formula, space group, case, method, remark, result
InLa₄Sb₂, No. 122, -, r2SCAN+rVV10, -, g(E_F) 0.86 per eV per atom
Ce₂Fe₁₇N₃, No. 166, -, DFT-r2SCAN, -, g(E_F) 0.48 per eV per atom
B₂In₃Ti₄, No. 6, -, DFT-r2SCAN, -, atomic volume 15.9 Å^3/atom
K₂Li₂SeTe, No. 99, -, r2SCAN+D3(BJ), -, hole eff. mass (directional harmonic avg.) 0.929 m_0
GeSe₂, No. 43, "W_{Ge} defect (site 1 of 2), 1 out of 12", LAK, doubtful: it includes the strain energy of another functional's geometry, substitution energy E_sub 1.19 eV
Ca2Si3O8, C2/m, "+1% biaxial strain in the (001) plane, other dimensions held", DFT-HSE06, -, lowest photon energy hν with α ≥ 10 μm⁻¹ 7.923 eV; reflectivity at 589 nm 6.665 %; real part of the complex refractive index at 589 nm 1.696; imaginary part of the refractive index at 589 nm 0.000; real part of the complex refractive index at 193 nm 1.882; imaginary part of the refractive index at 193 nm 0.003
Sr2Zn4Sn3Ge, P-4m2, -, DFT-r2SCAN, -, real part of the relative permittivity at 633 nm 12; ε_2 at 633 nm 24
Sr3Mn2O6, I4/mmm, at 300 K, r2SCAN+U, -, frequency below which phonons contribute 50% of κ_L 77 cm^-1; frequency below which phonons contribute 90% of κ_L 297 cm^-1
FeIn₃O₁₀Ti₂, No. 4, -, r2SCAN+U, -, K_0 195 GPa
Ba₄Bi₃O₁₂Sb, No. 12, free holes, HSE06+SOC, -, S at carrier concentration 1e+18 cm⁻³ and T = 900 K 714 μV K⁻¹; S at carrier concentration 1e+19 cm⁻³ and T = 900 K 518 μV K⁻¹; S at carrier concentration 1e+20 cm⁻³ and T = 900 K 320 μV K⁻¹; S at carrier concentration 1e+21 cm⁻³ and T = 900 K 123 μV K⁻¹
defect chalcopyrite ZnAl₂Te₄(100)/tetragonal CuInSe₂(110), -, -, r2SCAN+rVV10 with HSE06 band edges, -, valence band offset (ZnAl₂Te₄ relative to CuInSe₂) -1.05 eV; conduction band offset (ZnAl₂Te₄ relative to CuInSe₂) 0.405 eV
palmierite-type Ba₃Nb₂O₈, No. 166, "S_{O} defect (5-fold site), S doping level: 12.5%", DD-r2SCANH, -, computed maximum bandgap in the neighbourhood of the Fermi energy 6.226 eV; computed energy gap between occupied and unoccupied states 6.226 eV
Heusler AlCo₂Ti, No. 225, "+2% strain along [110], no Poisson relaxation", SevenNet-l3i5 (machine-learned potential), without LO-TO splitting, highest optical phonon frequency at Γ 257 cm^-1
C₅NiTi₇, No. 63, -, DFT-r2SCAN, -, mean Bader charge on titanium atoms 1.62 e; mean Bader charge on nickel atoms -1.76 e; mean Bader charge on carbon atoms -1.91 e
Cu₂Se₂SiTe₂Zn, No. 42, "(111) face, half a plane of Zn termination above Se, from the bulk band edges", DFT-HSE06, -, surface ionization energy 5.48 eV
B₆BaEu₆H₂O₂₆Si₃, No. 183, -, DFT-r2SCAN, -, d ln M/d ln V 0.15; bulk modulus 139 GPa